1. tetragonal OPPaTc (P4/nmm): r2SCAN unscreened plasma energy of the conduction electrons 2.09 eV, minimum unscreened plasma energy over polarizations 0.91 eV, lowest plasmon energy 18.09 eV, plasmonic quality factor −ε1/ε2 at 633 nm 0.08, solar absorptance of an opaque sample 48 %, luminous transmittance of a 10 nm thick film 30 %
2. trigonal Cl2EuH2NiO2 (P3m1): r²SCAN+U+rVV10 local magnetic moment on Eu 6.57 Bohr magnetons, local magnetic moment on Ni -1.67 Bohr magnetons
3. cubic GaAs(110)/cubic AgBr(100) heterointerface, fit 3: r²SCAN+rVV10 with HSE06 band edges valence band offset ΔEv (positive if lower in AgBr) 0.581 eV, conduction band offset ΔEc (positive if lower in AgBr) -0.0568 eV
4. tetragonal Ge2Si3Sn (I-4m2), -1.2% axial strain in the [001] direction: revM06 theoretical lowest direct bandgap 1.893 eV
5. hexagonal ClCoHO (P6_3mc): r2SCAN average volume per atom 13 A^3/atom
6. tetragonal BaCu2Ge2 (I4/mmm): r2SCAN average net Bader charge per Ba atom 1.23 e, average net Bader charge per Cu atom -0.12 e, average net Bader charge per Ge atom -0.50 e
7. hexagonal HfScY2Zn12 (P-6m2): OFR2 DOS within ~0.4 eV of EF 0.446 states/eV per atom
8. trigonal Pt2Re2Se5Te3 (P3m1): rev-vdW-DF2 (remark: doubtful: the run may have ended in a false, metastable or unconverged electronic or spin state) maximum local spin moment 0.000 Bohr magnetons